[r²SCAN] Tm2CuB4O10 in P21/c: maximum phonon frequency = 1292 cm^-1, highest longitudinal-optic mode frequency at the Brillouin zone centre = 1276 cm^-1, arithmetic mean of the phonon frequencies = 552 cm^-1, Θ_D from the first moment of the phonon DOS = 1059 K, largest gap in the phonon spectrum = 0 cm^-1, ZPE = 102.7 meV atom⁻¹
[PBEsol + SOC] Ir2Si in Pnma: a-axis resistivity at 300 K = 58 uOhm cm, resistivity ρ_b at T = 300 K = 56 uOhm cm, c-axis resistivity at 300 K = 99 uOhm cm